Computed values

Cu2ZrAs2 (space group P-3m1) by r2SCAN -> cell volume V 85.62 Å³, number of formula units Z 1, volume per atom 17.12 Å³
Sc2ZrIn (space group P4/mmm, tetragonal) by r2SCAN -> cell volume V (4 atoms) 91.96 Å³, volume per atom 22.99 Å³
LuScNb2O8 (space group Cm, monoclinic) by r2SCAN -> cell volume V (24 atoms) 342.0 Å³, volume per atom 14.25 Å³
ScGaBi2S6 (space group Pm, monoclinic) by WC -> cell volume V 240.9 Å³, number of atoms in the cell 10
LaNiGa (space group P21/c, monoclinic) by r2SCAN -> cell volume V 249.1 Å³, number of atoms in the cell 12, volume per atom 20.76 Å³
Hf2TaAu (space group P4/mmm, tetragonal) by PBEsol -> cell volume V 76.25 Å³, number of atoms in the cell 4
Ge2BiSb3Te8 (space group R3m, rhombohedral) by PET-MAD-S 1.6 (machine-learned potential) -> cell volume V (hexagonal axes) 1274 Å³, number of atoms in the cell 42
Ir3Ni (space group P-6m2, hexagonal) by r2SCAN -> cell volume V 53.82 Å³, number of formula units Z 1
Ge5SiC2 (space group R3m, rhombohedral) by PET-MAD-S 1.6 (machine-learned potential) -> cell volume V (hexagonal axes) 400.0 Å³, number of formula units Z 3
Y2Ni4Ge2SbAs (space group Amm2, orthorhombic) by LDA -> cell volume V (20 atoms) 317.8 Å³
Zr5BSn3 (space group P63/mcm, hexagonal) by PBEsol -> cell volume V 357.3 Å³, number of atoms in the cell 18, volume per atom 19.85 Å³
Th2AlH4 (space group I4/m) by r2SCAN -> cell volume V 379.7 Å³, number of formula units Z 4, volume per atom 13.56 Å³
Hf2ZrNbO8 (space group Pmm2) by PBEsol -> cell volume V (Z = 1) 128.9 Å³, volume per atom 10.74 Å³
Sr4ScTi3O12 (space group Im-3m, cubic) by r2SCAN -> cell volume V (Z = 2) 495.2 Å³
CuAl2-type In2Cu by PBEsol -> cell volume V (Z = 4) 228.6 Å³
PbZnSSe (space group P4/mmm, tetragonal) by PBEsol -> cell volume V (4 atoms) 90.71 Å³